First-principles data

r2SCAN with HSE06 band edges predicts that vanadium on the Zn site in double perovskite lanthanum zinc titanate (in the growth environment that most promotes this defect) (remark: further charges may be stable) has a formation energy with Fermi level at valence band top (charge +3) of -7.55 eV, a formation energy with Fermi level at valence band top (charge +2) of -5.57 eV, a formation energy with Fermi level at valence band top (charge +1) of -2.94 eV and a formation energy with Fermi level at valence band top (charge 0) of 0.27 eV.